DFT results

Ca₃InSb₂N (space group Immm) was studied in r2SCAN+rVV10, where its volume per atom equals 24.5 Å³/atom.